DFT results

r²SCAN+U shifted to the HSE06 gap predicts that FeAu3O6 in C2/m, monoclinic has a theoretical blueshift of the absorption onset from the bandgap of 0.36 eV, an energy at which direct absorption first reaches 10 per micrometre of 3.22 eV, an α at 589 nm (direct transitions only) of 0.00 per μm and an ideal solar conversion efficiency of a 0.5 micron thick PV cell without phonon-assisted absorption of 8.5 %. r2SCAN gives Hf3PN6 in Cmc21, orthorhombic a L* value of 50, an a* coordinate in CIELAB color space of 1, a CIELAB b* of -2 and a CIELAB chroma C* of 2. r2SCAN gives the (110) thiospinel CoRh2S4 surface (top layer S, then Rh, from the bulk band edges) a VBM depth below vacuum of 5.36 eV. r²SCAN with HSE06 band edges predicts that ZrMo2 on c-BN(110) (remark: this method failed its lab check) has an n-SBH of 3.11 eV and a p-SBH of 2.68 eV. r²SCAN+SOC predicts that a neutral W vacancy (site 2 of 3) in VW5N6 in P-6m2 (48-atom cell) has a density of states N(E) averaged over approximately EF ± 0.4 eV of 0.388 states/eV per atom. r2SCAN predicts that Zn_Ga-C_O in monoclinic Ga2O3 (remark: the host may rearrange around C_O–Zn_Ga(+5); C_O–Zn_Ga(+5) may not be converged) has a (+5/+3) thermodynamic transition level above the valence band edge of 0.79 eV. r2SCAN gives La6Ag2O in P21/c, monoclinic an electron occupation of the 2p subshell per oxygen atom of 4.7 and a barycentre of the filled part of the O 2p band referenced to the Fermi energy of -5.12 eV. HSE06 predicts that Y6C3TeS2 in C2/m, monoclinic has a theoretical band gap Eg of 0.16 eV. r2SCAN gives Ba2PbO2S2 in P21/m, monoclinic a reciprocal of the direction-averaged inverse hole effective mass of 1.092 m_e. r²SCAN+rVV10 predicts that GeP2 in Pbam, orthorhombic has a vibrational Helmholtz free energy at 50 K of 47 meV atom⁻¹, a vibrational Helmholtz free energy at 100 K of 45 meV atom⁻¹, a vibrational Helmholtz free energy at 200 K of 32 meV atom⁻¹, a vibrational Helmholtz free energy at 298 K of 11 meV atom⁻¹, a vibrational Helmholtz free energy at 600 K of -96 meV atom⁻¹ and a vibrational Helmholtz free energy at 1000 K of -294 meV atom⁻¹. r²SCAN shifted to the HSE06 gap predicts that Li3CaVN3 in R-3, rhombohedral has an energy at which direct absorption first reaches 1 per micrometre of 3.66 eV, a theoretical blueshift of the absorption onset from the bandgap of 0.02 eV, an energy at which direct absorption first reaches 10 per micrometre of 3.71 eV, an α at 589 nm (direct transitions only) of 0.00 per μm and an ideal solar conversion efficiency of a 0.5 micron thick PV cell without phonon-assisted absorption of 0.7 %. HSE06 gives MgMn4Si8O22 in P1, triclinic a theoretical smallest direct gap of 2.17 eV. r2SCAN gives Ag3SI in R3, rhombohedral a largest longitudinal piezoelectric stress constant of 0.30 C m⁻², a largest longitudinal piezoelectric modulus d of 11.4 pC/N, a max. piezo charge constant d (shear mode) of 22.7 pC/N, a hydrostatic charge coefficient dh (absolute value) of 4.0 pC/N, an effective g33 along the optimum direction of 87.0 mV m/N and a maximum k_t² of 1.2 %. r2SCAN gives Ca3Ir2Al2 in Pbcm, orthorhombic an electronic density of states N(EF) with SO coupling of 0.45 per eV per atom and an atomisation energy per atom including spin-orbit effects of 4.34 eV/atom. r2SCAN gives Mg3SnO5 in Cmcm, orthorhombic an atomic volume of 10.1 Å³ per atom. r²SCAN+rVV10 gives Cs2BaI2Cl2 in I4/mmm, tetragonal an effective mass of electrons in the (001) plane of 0.37 m_e and an electron m* (∥ c) of 0.40 m_e. r2SCAN predicts that Sc4AsSe4 in I4/m, tetragonal has a shear modulus G of 46.2 GPa, a modulus of elasticity of 113 GPa, a Poisson's ratio of 0.22, a density of 4.69 g cm⁻³, an inverse volume compressibility of 66.4 GPa and a universal anisotropy of 0.36. PBEsol gives TaSi in P213, cubic an atomic volume of 15.6 Å³ per atom. r2SCAN predicts that CaRu2SiAs in I4mm has a ρλ along the worst axis of 16.9 ×10⁻¹⁶ Ω m². r²SCAN+rVV10 predicts that Tl3CeI7 in Cm, monoclinic has an atomic volume of 40.7 Å³ per atom. r2SCAN predicts that Ca5Pt2Sn5 in C2/m, monoclinic has an absorptive part of the interband relative permittivity at 3 eV of 13 and an absorptive part of the interband relative permittivity at 5 eV of 5.3. PBEsol gives ScHf2VC4 in P2/m, monoclinic a formation energy from the elements of -0.70 eV/atom. r2SCAN predicts that Ge7Si3C6 in Cm, monoclinic has a formation energy from the elements of 0.53 eV/atom. r²SCAN+rVV10 gives SrSnSb in P4/nmm, tetragonal a reflectance at 450 nm of 34 %, a reflectance at 550 nm of 43 %, a reflectance at 633 nm of 47 % and a reflectance at 650 nm of 48 %. r²SCAN+D3(BJ) predicts that SbNO2H6 in Cmmm, orthorhombic (remark: doubtful) has a density of 2.830 g cm⁻³ and a unit cell dimension b of 6.461 Å. r²SCAN with HSE06 band edges gives the Hf3In/amorphous Al2O3 interface (remark: a learned potential made the glass; doubtful) a p-SBH of 4.49 eV. r²SCAN+rVV10 predicts that Rb3AcU2Te6 in C2/m has an average Rb Bader charge of 0.78 e, an average Ac Bader charge of 1.91 e, an average U Bader charge of 1.73 e and an average Te Bader charge of -1.29 e. r2SCAN gives La6Co13Sn in I4/mcm a NN Co–Co separation of 2.36 Å, a closest La–Co contact distance of 3.04 Å and a closest La–Sn contact distance of 3.40 Å. r²SCAN with HSE06 band edges predicts that As vacancy in ZnAs2 in P21/c (site 4e at 0.39 0.58 0.72, in the growth that favours it most) (remark: further charges may be stable) has a defect formation energy at mid-gap of 1.90 eV. r2SCAN gives Dy5Ir4Si10 in P4/mbm, tetragonal a NN Si–Si separation of 2.37 Å, a closest Ir–Si contact distance of 2.38 Å and a closest Dy–Si contact distance of 2.88 Å. SevenNet-l3i5 (machine-learned potential) gives MnIn12 in Im-3 an atomic volume of 25.6 Å³ per atom. r2SCAN gives NaZnSiO3(OH) in P212121, orthorhombic an EFG tensor eigenvalue Vzz for Na of 1.03 ×10²¹ V/m², a sodium electric field gradient (EFG) asymmetry parameter of 0.63, a Na quadrupolar coupling constant CQ (absolute value) of 2.59 MHz, a position of the highest-frequency peak in the sodium NQR spectrum of 1.37 MHz, an EFG tensor eigenvalue Vzz for Zn of -3.07 ×10²¹ V/m² and a zinc electric field gradient (EFG) asymmetry parameter of 0.35.